formula & space group & case & functional & remark & result & expt. \\
\hline
amorphous 50.4Ta$_2$O$_5$–40.6ZnO–9SiO$_2$ (mol%) & - & - & DFT-r2SCAN & a learned potential made the glass & ε$_s$ 16.184 & - \\
Y2Pt6B & Fm-3m & - & optB86b-vdW & - & N(E) within ~0.2 eV of E$_F$ 0.637 states/eV per atom & - \\
cerium gallate (CeGaO₃) & No. 62 & - & DFT-HSE06 & - & largest absolute integrated magnetization in any Ce atomic sphere 0.94 μB & - \\
Mo$_2$ZnC & P$\bar{6}$m2 & - & PET-OMAD-S (machine-learned potential) & - & bulk modulus B$_0$ 202 GPa & - \\
Sc$_6$Ru$_3$Pd$_2$ & Immm & - & DFT (LDA) & - & volume per atom 17.1 A^3/atom & - \\
La$_2$O$_2$Se(01$\bar{1}$1) (P$\bar{3}$m1)/Cu$_3$PSe$_4$(010) (Pmn2$_1$) stack & - & - & r2SCAN+rVV10 with HSE06 band edges & - & valence band offset of La$_2$O$_2$Se with respect to Cu$_3$PSe$_4$ -0.39 eV; conduction band offset of La$_2$O$_2$Se with respect to Cu$_3$PSe$_4$ 1.80 eV & - \\
Y$_4$Ni$_3$Cu & Pmm2 & (011) surface, Y-terminated, with Y, Ni and Ni beneath and, on the other side, Ni-terminated, with Cu beneath & DFT-r2SCAN & - & average surface energy 1.49 J m⁻²; directionally averaged mean tensile surface stress f 0.7 N/m & - \\
Ba$_2$Sr$_6$PdPt & Fm$\bar{3}$m & - & DFT-r2SCAN & - & Ba-site V$_{zz}$ 0.00 ×10²¹ V/m²; Sr-site V$_{zz}$ -8.03 ×10²¹ V/m²; EFG asymmetry parameter η at the Sr site 0.00; magnitude of e²qQ/h at the Sr site 59.2 MHz; highest Sr NQR frequency 9.87 MHz; Pd-site V$_{zz}$ 0.00 ×10²¹ V/m² & - \\
BaMg$_2$Ga$_2$N$_4$ & Cm & - & DFT-HSE06 & - & volume per atom 13.3 A^3/atom & - \\
MgInGaO$_4$ & Imma & Si at the In position, 1-in-4 replacement & SevenNet-l3i5 (machine-learned potential) & - & substitution energy E$_{sub}$ -1.64 eV & - \\
C$_{30}$H$_8$F$_{10}$N$_4$ & P$\bar{1}$ & - & r2SCAN+rVV10 & - & E(VB) − E(VB−1) 0.35 eV & - \\
Ti$_3$Fe$_8$In & R3m & - & DFT-r2SCAN & - & magnetic moment on the indium atom -0.08 μB & - \\
inverse spinel NiFe2O4 & Imma & - & PBE+D3 & D3 may have made this false; the same as without the splitting, since it is a metal in PBE+D3 & maximum phonon frequency at Γ with the non-analytical term correction 614 cm⁻¹ & - \\
VBr2 & P-3m1 & - & r2SCAN+U+rVV10 & - & bulk modulus B$_0$ 23 GPa & bulk modulus 23.9 GPa \\
BaCa & P4/nmm & - & DFT-r2SCAN & - & ħω_p 1.64 eV; r.m.s. Fermi speed 2.80 ×10⁵ m/s; product of electrical resistivity ρ and carrier mean free path λ 55.7 ×10⁻¹⁶ Ω m²; ħω_p,min 1.55 eV; Drude plasma energy (maximum over directions) 1.80 eV; figure of merit ρλ along the optimal transport axis 46.7 ×10⁻¹⁶ Ω m² & - \\
CaAg$_2$ & Imma & +3% (010) biaxial strain & HISS & - & frequency of the lowest Γ-point optical mode (negative values denote imaginary frequencies) 56.63 cm⁻¹ & - \\